Simulation summary

NbV₃W₂ (P3m1) | PBEsol | conventional cell volume: 87.68 Å³ | number of atoms in the cell: 6
LuMo3B8 (P6/mmm) | r²SCAN | conventional cell volume: 109.8 Å³ | number of atoms in the cell: 12
Ca₄C₃ (C2/m) | r²SCAN | conventional cell volume (Z = 2): 306.3 Å³
CSCl6 (P-1) | r²SCAN+D4 | conventional cell volume (Z = 2): 391.0 Å³ | volume per atom: 24.44 Å³
gallium bismide (P4/nmm) | r²SCAN+rVV10 | conventional cell volume: 107.6 Å³ | number of formula units Z: 2 | volume per atom: 26.89 Å³
wurtzite indium monophosphide (P6₃mc) | CHGNet 0.3.0 (machine-learned potential) | conventional cell volume: 105.7 Å³ | number of atoms in the cell: 4
neodymium tetraboride (P4/mbm) | PBE | conventional cell volume: 215.8 Å³ | number of formula units Z: 4 | volume per atom: 10.79 Å³
Ta₂NbRu₃ (P4/mmm) | r²SCAN | conventional cell volume: 95.65 Å³ | number of atoms in the cell: 6
Sc2Pt2BiSb (P-4m2) | r²SCAN | conventional cell volume (6 atoms): 132.5 Å³
In5P4Sb (Imm2) | OFR2 | conventional cell volume: 541.1 Å³ | number of atoms in the cell: 20
K₄HgC₁₆ (P-3m1) | PBEsol | conventional cell volume (21 atoms): 397.9 Å³
baria (P6₃/mmc) | vdW-DF3-opt1 | conventional cell volume: 98.38 Å³ | number of atoms in the cell: 4
body-centered tetragonal elemental tin (I4/mmm) | SevenNet-0 (machine-learned potential) (remark: doubtful: it relaxed to a cell whose proportions differ from the given one's by over 8%) | conventional cell volume (2 atoms): 55.94 Å³
CsTlPb₂F₆ (Pmc2₁) | r²SCAN+rVV10 | conventional cell volume (20 atoms): 400.4 Å³ | volume per atom: 20.02 Å³
VNi₃ (R-3m) | PET-OMat-S (machine-learned potential) | conventional cell volume (hexagonal axes): 402.6 Å³ | number of formula units Z: 9
Lu3PtAu2 (P4/mmm) | HSE06 | conventional cell volume: 128.4 Å³ | number of atoms in the cell: 6
Lu₂GaScSe₆ (P-6m2) | LDA | conventional cell volume (10 atoms): 251.2 Å³
CaRuSi₃ (Cmmm) | PBEsol | conventional cell volume (Z = 4): 356.3 Å³
Au₂CuSn₃ (C2/m) | PET-OMAD-S (machine-learned potential) | conventional cell volume (24 atoms): 505.5 Å³ | volume per atom: 21.06 Å³
Ta2W2Ru (P-1) | PET-OMat-S (machine-learned potential) | conventional cell volume (5 atoms): 82.32 Å³ | volume per atom: 16.46 Å³
LaCePt₈In₂ (P-4m2) | r²SCAN+rVV10 | conventional cell volume (12 atoms): 221.9 Å³
Au₃In₄ (Cmmm) | PBEsol | conventional cell volume (14 atoms): 312.7 Å³
AlInGa₄SeS₅ (Cm) | rev-vdW-DF2 | conventional cell volume (Z = 2): 557.8 Å³
D019 Ni₃Sn | PBEsol | conventional cell volume (Z = 2): 99.35 Å³ | volume per atom: 12.42 Å³
ScNbGe (P4/nmm) | r²SCAN | conventional cell volume: 114.1 Å³ | number of formula units Z: 2 | volume per atom: 19.02 Å³
SnSi₂ (Fm-3m) | PET-OMat-S (machine-learned potential) | conventional cell volume (12 atoms): 286.7 Å³ | volume per atom: 23.89 Å³
Y2CoAg (P4/mmm) | PET-OMat-S (machine-learned potential) | conventional cell volume (4 atoms): 85.80 Å³
strontium monoxide (P6₃/mmc) | r²SCAN | conventional cell volume (4 atoms): 67.64 Å³ | volume per atom: 16.91 Å³
K₂PdSi₅S₁₂ (P4/nbm) | r²SCAN | conventional cell volume (Z = 4): 2175 Å³
BSeBr (Pnma) | r²SCAN+D4 | conventional cell volume: 306.5 Å³ | number of atoms in the cell: 12
Ag₂BiGaO₄ (P-3m1) | MS-B86bl | conventional cell volume: 120.9 Å³ | number of formula units Z: 1 | volume per atom: 15.12 Å³
Sc2YAlO6 (R-3) | LDA | conventional cell volume (hexagonal axes, 30 atoms): 339.5 Å³